Q: What does r²SCAN give for Ga$_7$Mn$_2$Mg$_3$ in C2/c?
A: The E$_{hull}$ is 70 meV atom⁻¹, the cohesive energy is 2.74 eV atom⁻¹, the electronic density of states at the Fermi level N(E$_F$) is 0.41 per eV per atom, the bare linear specific-heat coefficient γ$_b$ is 11.6 mJ/(mol K²) and the crystal density is 5.29 g/cm³.

Task: estimate the r²SCAN result for Pu$_2$PaLi$_3$S$_6$ in C2/m.
Answer: E$_{hull}$ 31 meV atom⁻¹, cohesive energy 4.79 eV atom⁻¹, electronic density of states at the Fermi level N(E$_F$) 0.51 per eV per atom, bare linear specific-heat coefficient γ$_b$ 14.4 mJ/(mol K²), crystal density 6.00 g/cm³ and SOC-corrected formation energy -1.833 eV atom⁻¹

Q: What does r2SCAN+rVV10 give for FrCuCmS3 in Cmcm?
A: The E$_{hull}$ is 17 meV atom⁻¹, the electronic density of states at the Fermi level N(E$_F$) is 0.51 per eV per atom, the bare linear specific-heat coefficient γ$_b$ is 1.46 ×10⁻⁴ k_B/K per atom, the crystal density is 6.46 g/cm³, the total magnetization is 6 μB per formula unit and the SOC-corrected formation energy is -1.432 eV atom⁻¹.

When K (Im-3m) is measured, the cohesive energy is 21.3 kcal/mol (sublimation enthalpy), the Sommerfeld coefficient is 2 mJ/(mol K²) (low-temperature heat capacity) and the density is 862 kg/m³ (293 K).
Task: estimate the r²SCAN result for K in Cmcm.
Answer: E$_{hull}$ 0.0 meV atom⁻¹, cohesive energy 0.85 eV atom⁻¹, electronic density of states at the Fermi level N(E$_F$) 0.74 per eV per atom, bare linear specific-heat coefficient γ$_b$ 1.75 mJ/(mol K²) and crystal density 0.85 g/cm³

Q: What does r²SCAN give for CoMo in R$\bar{3}$m?
A: The E$_{hull}$ is 97 meV atom⁻¹, the cohesive energy is 5.08 eV atom⁻¹, the electronic density of states at the Fermi level N(E$_F$) is 0.89 per eV per atom, the bare linear specific-heat coefficient γ$_b$ is 4.20 mJ/(mol K²) and the crystal density is 9.90 g/cm³.

Q: What does r²SCAN give for Ga$_2$Co$_2$Y in I4/mmm?
A: The E$_{hull}$ is 94 meV atom⁻¹, the cohesive energy is 4.22 eV atom⁻¹, the electronic density of states at the Fermi level N(E$_F$) is 0.60 per eV per atom, the bare linear specific-heat coefficient γ$_b$ is 7.05 mJ/(mol K²) and the crystal density is 7.05 g/cm³.

Task: estimate the r²SCAN result for CrMo$_4$W$_7$ in P1.
Answer: E$_{hull}$ 56 meV atom⁻¹, cohesive energy 6.76 eV atom⁻¹, electronic density of states at the Fermi level N(E$_F$) 0.45 per eV per atom, bare linear specific-heat coefficient γ$_b$ 12.6 mJ/(mol K²), crystal density 15.32 g/cm³ and SOC-corrected formation energy 0.060 eV atom⁻¹

Q: What does r²SCAN give for RhMo$_5$Nb$_6$ in Immm?
A: The E$_{hull}$ is 0.0 meV atom⁻¹, the cohesive energy is 6.22 eV atom⁻¹, the electronic density of states at the Fermi level N(E$_F$) is 0.55 per eV per atom, the bare linear specific-heat coefficient γ$_b$ is 15.6 mJ/(mol K²) and the crystal density is 9.54 g/cm³.

Q: What does r²SCAN give for CrV in Pm$\bar{3}$m?
A: The E$_{hull}$ is 29 meV atom⁻¹, the cohesive energy is 4.05 eV atom⁻¹, the electronic density of states at the Fermi level N(E$_F$) is 0.96 per eV per atom, the bare linear specific-heat coefficient γ$_b$ is 4.54 mJ/(mol K²) and the crystal density is 6.70 g/cm³.

Q: What does r²SCAN give for V4ZnSnC2 in P-6m2?
A: The E$_{hull}$ is 51 meV atom⁻¹, the cohesive energy is 5.21 eV atom⁻¹, the electronic density of states at the Fermi level N(E$_F$) is 0.41 per eV per atom, the bare linear specific-heat coefficient γ$_b$ is 7.76 mJ/(mol K²), the crystal density is 6.74 g/cm³ and the SOC-corrected formation energy is -0.382 eV atom⁻¹.

Q: What does r2SCAN+rVV10 give for KHf2Te4 in C2/m?
A: The E$_{hull}$ is 0.0 meV atom⁻¹, the cohesive energy is 4.53 eV atom⁻¹, the electronic density of states at the Fermi level N(E$_F$) is 0.37 per eV per atom, the bare linear specific-heat coefficient γ$_b$ is 6.02 mJ/(mol K²), the crystal density is 6.29 g/cm³ and the SOC-corrected formation energy is -1.046 eV atom⁻¹.

Task: estimate the r²SCAN result for Fe$_5$GdP$_3$ in Pnma.
Answer: E$_{hull}$ 21 meV atom⁻¹, cohesive energy 4.77 eV atom⁻¹, electronic density of states at the Fermi level N(E$_F$) 0.48 per eV per atom, bare linear specific-heat coefficient γ$_b$ 10.08 mJ/(mol K²) and crystal density 7.26 g/cm³

Experiment gives GaMo2C (P63/mmc) a density of 8.79 g/cm³ (theoretical density from lattice parameters).
Task: estimate the r²SCAN result for GaMo$_2$C MAX phase in P6$_3$/mmc.
Answer: E$_{hull}$ 46 meV atom⁻¹, cohesive energy 5.55 eV atom⁻¹, electronic density of states at the Fermi level N(E$_F$) 0.54 per eV per atom, bare linear specific-heat coefficient γ$_b$ 5.12 mJ/(mol K²) and crystal density 8.58 g/cm³

Task: estimate the r²SCAN result for NiCo$_2$ScB in P4/mmm.
Answer: E$_{hull}$ 86 meV atom⁻¹, cohesive energy 5.21 eV atom⁻¹, electronic density of states at the Fermi level N(E$_F$) 0.13 per eV per atom, bare linear specific-heat coefficient γ$_b$ 1.50 mJ/(mol K²) and crystal density 6.65 g/cm³

Task: estimate the r²SCAN result for SrCa3Zn in Cm.
Answer: E$_{hull}$ 19 meV atom⁻¹, cohesive energy 1.99 eV atom⁻¹, electronic density of states at the Fermi level N(E$_F$) 0.71 per eV per atom, bare linear specific-heat coefficient γ$_b$ 8.35 mJ/(mol K²) and crystal density 2.36 g/cm³

Task: estimate the r²SCAN result for Zn$_2$ScLa in Fm$\bar{3}$m.
Answer: E$_{hull}$ 74 meV atom⁻¹, cohesive energy 3.02 eV atom⁻¹, electronic density of states at the Fermi level N(E$_F$) 1.04 per eV per atom, bare linear specific-heat coefficient γ$_b$ 9.76 mJ/(mol K²) and crystal density 5.74 g/cm³

Task: estimate the r²SCAN result for In$_9$Zn$_2$Y$_3$ in Immm.
Answer: E$_{hull}$ 126 meV atom⁻¹, cohesive energy 2.97 eV atom⁻¹, electronic density of states at the Fermi level N(E$_F$) 0.29 per eV per atom, bare linear specific-heat coefficient γ$_b$ 9.5 mJ/(mol K²) and crystal density 7.09 g/cm³

Task: estimate the r²SCAN result for IrNiSi$_2$ in Pmm2.
Answer: E$_{hull}$ 140 meV atom⁻¹, cohesive energy 5.78 eV atom⁻¹, electronic density of states at the Fermi level N(E$_F$) 0.29 per eV per atom, bare linear specific-heat coefficient γ$_b$ 2.72 mJ/(mol K²), crystal density 10.22 g/cm³ and SOC-corrected formation energy -0.484 eV atom⁻¹

Task: estimate the r²SCAN result for MgLaB in Cmcm.
Answer: E$_{hull}$ 51 meV atom⁻¹, cohesive energy 4.23 eV atom⁻¹, electronic density of states at the Fermi level N(E$_F$) 0.55 per eV per atom, bare linear specific-heat coefficient γ$_b$ 3.90 mJ/(mol K²) and crystal density 4.41 g/cm³

Task: estimate the r²SCAN result for Sn$_2$Co$_3$Se$_2$ in R$\bar{3}$m.
Answer: E$_{hull}$ 155 meV atom⁻¹, cohesive energy 3.79 eV atom⁻¹, electronic density of states at the Fermi level N(E$_F$) 0.31 per eV per atom, bare linear specific-heat coefficient γ$_b$ 5.04 mJ/(mol K²), crystal density 8.22 g/cm³ and SOC-corrected formation energy -0.105 eV atom⁻¹

Q: What does r²SCAN give for In$_6$CdRb in P4/mmm?
A: The E$_{hull}$ is 1 meV atom⁻¹, the cohesive energy is 2.19 eV atom⁻¹, the electronic density of states at the Fermi level N(E$_F$) is 0.28 per eV per atom, the bare linear specific-heat coefficient γ$_b$ is 5.20 mJ/(mol K²) and the crystal density is 6.17 g/cm³.

Q: What does r²SCAN give for GaBa$_2$ in Pnma?
A: The E$_{hull}$ is 23 meV atom⁻¹, the cohesive energy is 2.62 eV atom⁻¹, the electronic density of states at the Fermi level N(E$_F$) is 1.08 per eV per atom, the bare linear specific-heat coefficient γ$_b$ is 7.65 mJ/(mol K²) and the crystal density is 4.68 g/cm³.

Q: What does r²SCAN give for Cu$_4$CaSi$_3$ in P4/mmm?
A: The E$_{hull}$ is 60 meV atom⁻¹, the cohesive energy is 4.21 eV atom⁻¹, the electronic density of states at the Fermi level N(E$_F$) is 0.33 per eV per atom, the bare linear specific-heat coefficient γ$_b$ is 6.24 mJ/(mol K²) and the crystal density is 5.19 g/cm³.

Q: What does r²SCAN give for Pt$_3$PdB$_2$ in Pm?
A: The E$_{hull}$ is 0.0 meV atom⁻¹, the cohesive energy is 5.89 eV atom⁻¹, the electronic density of states at the Fermi level N(E$_F$) is 0.21 per eV per atom, the bare linear specific-heat coefficient γ$_b$ is 3.00 mJ/(mol K²), the crystal density is 15.16 g/cm³ and the SOC-corrected formation energy is -0.270 eV atom⁻¹.